Simulation summary

1. BaAgAsS4 (I-4): r2SCAN+rVV10 volume of the unit cell (Z = 2) 408.4 Å³
2. TaVIr2 (I-4m2): DFT (PBEsol) volume of the conventional unit cell (8 atoms) 117.0 Å³
3. Cu3Ir4Ge2 (P-3m1): HISS conventional cell volume (Z = 1) 117.4 Å³
4. InSbNAs (R3m): DFT (PBEsol) volume of the conventional unit cell (hexagonal axes, Z = 6) 526.7 Å³, volume per atom 21.94 Å³
5. YInGaAlSb4 (Pm): r2SCAN+D3(BJ) cell volume (8 atoms) 265.6 Å³
6. Zr2MoIr (Fm-3m): r2SCAN meta-GGA unit cell volume (Z = 4) 286.4 Å³, volume per atom 17.90 Å³
7. In3V3N8 (Pm): DFT (PBEsol) volume of the unit cell (Z = 1) 205.6 Å³
8. Mg2CdO3 (Pmmm): DFT (PBEsol) cell volume V (12 atoms) 129.8 Å³, volume per atom 10.82 Å³
9. PdPt6Au2In3 (P3m1): MACE-MPA-0 (machine-learned potential) unit cell volume (Z = 1) 207.0 Å³
10. MnP-type PtGe (Pnma): PBE0 unit cell volume (Z = 4) 130.1 Å³
11. hexagonal diamond silicon (P6_3/mmc): DFT-LDA volume of the unit cell (4 atoms) 78.92 Å³
12. ScRuC2 (P4/nmm): r2SCAN meta-GGA cell volume V (Z = 2) 93.40 Å³
13. CdHgSSe (R3m): PET-MAD-S 1.6 (machine-learned potential) cell volume V (hexagonal axes) 330.1 Å³, number of atoms in the cell 12, volume per atom 27.51 Å³
14. SrPtAs2O5 (Pnma): r2SCAN meta-GGA cell volume V 583.9 Å³, number of formula units Z 4
15. YNi4Si (Cmmm): SG4 volume of the conventional unit cell (Z = 2) 158.0 Å³, volume per atom 13.17 Å³
16. TaRe2B6 (Cmcm): DFT (PBE) volume of the conventional unit cell 343.1 Å³, number of formula units Z 4